- MgZnO2 (Pmc21), holes: PBEsol on HSE06 bands+SOC total density-of-states effective mass at 300 K 6.3 m₀, band-edge effective density of states at T = 300 K 39 ×10¹⁹ per cm³, modeled Seebeck coefficient at a carrier concentration of 1 × 10¹⁸ cm⁻³ and 300 K 690 μV/K, calculated maximum power factor S²σ at T = 300 K 11 μW/(cm K²), ε_inf 3.20, ε_s 7.1
- delafossite CuInO2 (R-3m), electrons in the conduction band: PBEsol on HSE06 bands total density-of-states effective mass at 300 K 0.46 m₀, band-edge effective density of states at T = 300 K 0.79 ×10¹⁹ per cm³, modeled Seebeck coefficient at a carrier concentration of 1 × 10¹⁸ cm⁻³ and 300 K -340 μV/K, calculated maximum power factor S²σ at T = 300 K 6.4 μW/(cm K²), ε_inf 4.80, ε_s 8.2